Calculated properties

[LDA] PdLiH (P4/mmm): volume = 10 Å³/atom
[r²SCAN] AmTh₄O₁₀ (I4/mmm): reflectance (450 nm) = 14 %, reflectance (550 nm) = 15 %, reflectance (633 nm) = 14 %, reflectance (650 nm) = 13 %
[PET-OMAD-S (machine-learned potential)] In₆Sc₄MgCa (C2/m): transverse speed of sound in a polycrystal = 2.378 km/s, elastic Debye temperature = 278.4 K
[r²SCAN] HoTm6S8 (Fm-3m): density = 7.55 g/cm³, energy above competing phases = 3 meV/atom, states at Fermi level = 0.30 per eV per atom
[r²SCAN+U] MoSc₃O₆ (R-3): mean phonon frequency (Sc) = 285 cm-1, mean phonon frequency (Mo) = 233 cm-1, mean phonon frequency (O) = 434 cm-1
[HSE06 + SOC] SnPbTe₂ (R-3m): undoped conductivity over relaxation time (a, 300 K) = 0.28 ×10¹⁸ per Ω m s, undoped conductivity over relaxation time (a, 600 K) = 1.6 ×10¹⁸ per Ω m s, undoped conductivity over relaxation time (a, 900 K) = 4.6 ×10¹⁸ per Ω m s, undoped conductivity over relaxation time (c, 300 K) = 0.35 ×10¹⁸ per Ω m s, undoped conductivity over relaxation time (c, 600 K) = 1.8 ×10¹⁸ per Ω m s, undoped conductivity over relaxation time (c, 900 K) = 5.0 ×10¹⁸ per Ω m s
[r²SCAN] Cu₂CaSi₂ (I4/mmm), (1 0 1) slab, a half-occupied layer of Ca termination above Cu: work function = 2.7 eV
[HSE06, corrected for spin-orbit coupling] MnPb₂O₄ (P-42₁c): calculated band gap = 2.4 eV
[r²SCAN] Sn₄Co (Fdd2): field gradient Vzz (Co) = -1.76 ×10²¹ V/m², field gradient's asymmetry (Co) = 0.94, quadrupole coupling size (Co) = 17.9 MHz, highest NQR line (Co) = 3.47 MHz
[r²SCAN+rVV10] C₈H₁₅N₅O₈ (P-1): electron density of states mass = 5.8 m_e, effective density of conduction states at 300 K = 3.5e+20 per cm³, distance to the next conduction band = 0.07 eV, hole mass = 34 m_e, hole density of states mass = 14 m_e, effective density of valence states at 300 K = 1.3e+21 per cm³
[r²SCAN with HSE06 band edges] AlZnLa₃S₇ (P6₃), Hᵢ center, growth conditions giving the lowest defect formation energy: formation energy with Fermi level in mid gap = 1.46 eV
[HSE06 + SOC] α-CsHF2 (I4/mcm), electrons: Seebeck coefficient at 300 K (doping 1e+18 per cm³) = -407 μV/K, Seebeck coefficient at 300 K (doping 1e+19 per cm³) = -216 μV/K, Seebeck coefficient at 300 K (doping 1e+20 per cm³) = -70 μV/K
[r²SCAN+rVV10] Bi₂AlCs₃ (C2/m): bulk modulus = 11 GPa
[r²SCAN] AuY₂N (Cmcm) (remark: metallic, and in good metals electrons carry most of the heat): bulk over shear modulus = 2.67, longitudinal sound speed = 4.43 km/s, transverse sound speed = 2.21 km/s, mean sound speed = 2.48 km/s, Debye temperature = 277 K, minimum lattice thermal conductivity = 0.69 W/(m K)
[r²SCAN] Ga₂MgBa₂P₄ (C2/m): elastic constant (C44) = 24.7 GPa, elastic constant (C55) = 30.3 GPa, elastic constant (C66) = 27.2 GPa, elastic constant (C15) = -1.5 GPa, elastic constant (C25) = 1.5 GPa, elastic constant (C35) = 5.0 GPa
[r²SCAN] Y2Ni2Pt5Ga (P4/mbm): states at the Fermi level = 0.60 per eV per atom
[r²SCAN+D3(BJ)] InAl5As3P3 (P3m1), -3% biaxial strain in the (0001) plane: calculated band gap = 0.5 eV
[r²SCAN + SOC] Cr₃InSe₃ (P6₃/m): magnetic anisotropy constant = -0.54 MJ/m³, magnetic anisotropy energy = -0.17 meV per magnetic atom
[r²SCAN] Hf₃PbNa₂O₈ (R3m): nearest neighbours (Hf–O) = 2.05 Å, nearest neighbours (Pb–O) = 2.27 Å, nearest neighbours (Na–O) = 2.29 Å
[HSE06 + SOC] Ga₂Mg₂Se₅ (P-3m1): undoped Seebeck coefficient with scattering by density of states (900 K) = -700 μV/K
[r²SCAN with HSE06 band edges] BaCaGa4O8 (Imm2), Ga vacancy, in the growth that favours it most: formation energy with Fermi level in mid gap = 5.02 eV
[r²SCAN] FeMoBaP₂ (I-4m2): bulk modulus = 84 GPa
[r²SCAN] Al₃IrNiCoZr₃ (P-6): shear modulus = 65.4 GPa, Young's modulus = 172 GPa, Poisson ratio = 0.31, density = 7.52 g/cm³, hydrostatic bulk modulus = 153 GPa, universal anisotropy index = 2.4
[r²SCAN with HSE06 band edges] YAG (Y3Al5O12) (Ia-3d), Mo on Al's site, site 16a at 0 0 0 (remark: further charges may be stable): transition level above valence band (+3/+2) = 1.81 eV, transition level below conduction band (+3/+2) = 4.44 eV, transition level above valence band (+2/+1) = 2.68 eV, transition level below conduction band (+2/+1) = 3.57 eV, transition level above valence band (+1/0) = 3.64 eV, transition level below conduction band (+1/0) = 2.62 eV